DFT results

rev-vdW-DF2 run on BiPbK₂Sb [Ima2, no. 46] finished: unit cell volume = 866.9 Å³, number of formula units Z = 4